Computed values

HSE06 + spin-orbit coupling run on BiS₃Sb₃Te₃ (space group No. 8), free carriers (electrons) finished: maximum PF/τ at 300 K with a Seebeck coefficient of at least 100 μV/K in magnitude = 1.9 ×10¹⁰ W/(m K² s), maximum PF/τ at 600 K with a Seebeck coefficient of at least 100 μV/K in magnitude = 7.0 ×10¹⁰ W/(m K² s), maximum PF/τ at 900 K with a Seebeck coefficient of at least 100 μV/K in magnitude = 22 ×10¹⁰ W/(m K² s)
HSE06 + spin-orbit coupling run on Ge₂Sb₂Se₅ (space group No. 164), free carriers (electrons) finished: maximum PF/τ at 300 K with a Seebeck coefficient of at least 100 μV/K in magnitude = 2.2 ×10¹⁰ W/(m K² s)
HSE06 + spin-orbit coupling run on Ag₃LaS₃ (space group No. 148), free carriers (electrons) finished: peak τ-scaled power factor σS²/τ at 300 K = 2.1 ×10¹⁰ W/(m K² s), peak τ-scaled power factor σS²/τ at 600 K = 5.7 ×10¹⁰ W/(m K² s), peak τ-scaled power factor σS²/τ at 900 K = 9.9 ×10¹⁰ W/(m K² s)
r²SCAN + spin-orbit coupling run on Cu₂RbS₄V (space group No. 40), free carriers (electrons) (remark: The undoped crystal's own electrons and holes change the coefficient by 10 μV/K or more up to 10¹⁹ per cm³ at 900 K, and the second set's often at heavier doping and lower temperature too. Those values hang on the gap, and on giving electrons and holes the same relaxation time. r2SCAN usually makes a gap too narrow; The electrons are so heavy that they may hop rather than move in bands, which the calculation assumes) finished: peak τ-scaled power factor σS²/τ at 300 K = 10 ×10¹⁰ W/(m K² s), peak τ-scaled power factor σS²/τ at 600 K = 15 ×10¹⁰ W/(m K² s), peak τ-scaled power factor σS²/τ at 900 K = 16 ×10¹⁰ W/(m K² s)
r²SCAN + spin-orbit coupling run on zinc blende BeTe, free carriers (electrons) finished: peak τ-scaled power factor σS²/τ at 300 K = 12 ×10¹⁰ W/(m K² s), peak τ-scaled power factor σS²/τ at 600 K = 33 ×10¹⁰ W/(m K² s), peak τ-scaled power factor σS²/τ at 900 K = 66 ×10¹⁰ W/(m K² s)
HSE06 + spin-orbit coupling run on BaSr3Bi2O (space group I4mm), electrons finished: peak τ-scaled power factor σS²/τ at 300 K = 2.5 ×10¹⁰ W/(m K² s), peak τ-scaled power factor σS²/τ at 600 K = 6.4 ×10¹⁰ W/(m K² s), peak τ-scaled power factor σS²/τ at 900 K = 12 ×10¹⁰ W/(m K² s)
r²SCAN + spin-orbit coupling run on Cu2CdGeS4 (space group I-42m), electrons (remark: The undoped crystal's own electrons and holes change the coefficient by 10 μV/K or more up to 10¹⁸ per cm³ at 900 K, and the second set's often at heavier doping and lower temperature too. Those values hang on the gap, and on giving electrons and holes the same relaxation time. r2SCAN usually makes a gap too narrow. HSE06 gives these bands a gap of 1.60 eV) finished: peak τ-scaled power factor σS²/τ at 300 K = 2.0 ×10¹⁰ W/(m K² s), peak τ-scaled power factor σS²/τ at 600 K = 7.9 ×10¹⁰ W/(m K² s), peak τ-scaled power factor σS²/τ at 900 K = 17 ×10¹⁰ W/(m K² s)
r²SCAN + spin-orbit coupling run on Ag₂S₂SnTe₂Zn (space group No. 42), hole-type charge carriers (remark: The undoped crystal's own electrons and holes change the coefficient by 10 μV/K or more up to 10²⁰ per cm³ at 300 K, up to 10²⁰ at 600 K and up to 10²⁰ at 900 K, and the second set's often at heavier doping and lower temperature too. Those values hang on the overlap, and on giving electrons and holes the same relaxation time. r2SCAN can close a real gap. HSE06 gives these bands a gap of 0.24 eV) finished: peak τ-scaled power factor σS²/τ at 300 K = 24 ×10¹⁰ W/(m K² s), peak τ-scaled power factor σS²/τ at 600 K = 42 ×10¹⁰ W/(m K² s), peak τ-scaled power factor σS²/τ at 900 K = 50 ×10¹⁰ W/(m K² s)
HSE06 + spin-orbit coupling run on Ba₂OTe (space group No. 129), free carriers (electrons) finished: peak τ-scaled power factor σS²/τ at 300 K = 3.1 ×10¹⁰ W/(m K² s), peak τ-scaled power factor σS²/τ at 600 K = 8.3 ×10¹⁰ W/(m K² s), peak τ-scaled power factor σS²/τ at 900 K = 14 ×10¹⁰ W/(m K² s)
HSE06 run on Bi₂ClDyO₄ (space group No. 123), free carriers (electrons) finished: peak τ-scaled power factor σS²/τ at 300 K = 2.3 ×10¹⁰ W/(m K² s), peak τ-scaled power factor σS²/τ at 600 K = 6.5 ×10¹⁰ W/(m K² s), peak τ-scaled power factor σS²/τ at 900 K = 12 ×10¹⁰ W/(m K² s)
r²SCAN + spin-orbit coupling run on ordered BeSiAs₁.₅P₀.₅ (space group No. 5), hole-type charge carriers finished: maximum PF/τ at 300 K with a Seebeck coefficient of at least 100 μV/K in magnitude = 9.6 ×10¹⁰ W/(m K² s), maximum PF/τ at 600 K with a Seebeck coefficient of at least 100 μV/K in magnitude = 37 ×10¹⁰ W/(m K² s)
r²SCAN + spin-orbit coupling run on LaYCrN4 (space group P21/m), electrons finished: peak τ-scaled power factor σS²/τ at 300 K = 9.0 ×10¹⁰ W/(m K² s), peak τ-scaled power factor σS²/τ at 600 K = 20 ×10¹⁰ W/(m K² s), peak τ-scaled power factor σS²/τ at 900 K = 28 ×10¹⁰ W/(m K² s)
r²SCAN + spin-orbit coupling run on HfP₂ (space group No. 62), free carriers (electrons) (remark: The undoped crystal's own electrons and holes change the coefficient by 10 μV/K or more up to 10²¹ per cm³ at 300 K, up to 10²¹ at 600 K and up to 10²¹ at 900 K, and the second set's often at heavier doping and lower temperature too. Those values hang on the overlap, and on giving electrons and holes the same relaxation time. r2SCAN can close a real gap. HSE06 gives these bands no gap) finished: peak τ-scaled power factor σS²/τ at 300 K = 0.59 ×10¹⁰ W/(m K² s), peak τ-scaled power factor σS²/τ at 600 K = 3.4 ×10¹⁰ W/(m K² s), peak τ-scaled power factor σS²/τ at 900 K = 8.8 ×10¹⁰ W/(m K² s)
HSE06 + spin-orbit coupling run on Cd₂OSe (space group No. 122), hole-type charge carriers finished: peak τ-scaled power factor σS²/τ at 300 K = 8.2 ×10¹⁰ W/(m K² s), peak τ-scaled power factor σS²/τ at 600 K = 21 ×10¹⁰ W/(m K² s), peak τ-scaled power factor σS²/τ at 900 K = 31 ×10¹⁰ W/(m K² s)
HSE06 run on SmPdAs (space group P63mc), holes finished: peak τ-scaled power factor σS²/τ at 300 K = 2.7 ×10¹⁰ W/(m K² s), peak τ-scaled power factor σS²/τ at 600 K = 6.7 ×10¹⁰ W/(m K² s), peak τ-scaled power factor σS²/τ at 900 K = 11 ×10¹⁰ W/(m K² s)
HSE06 + spin-orbit coupling run on AsRhSb (space group No. 14), hole-type charge carriers finished: peak τ-scaled power factor σS²/τ at 300 K = 27 ×10¹⁰ W/(m K² s), peak τ-scaled power factor σS²/τ at 600 K = 71 ×10¹⁰ W/(m K² s), peak τ-scaled power factor σS²/τ at 900 K = 100 ×10¹⁰ W/(m K² s)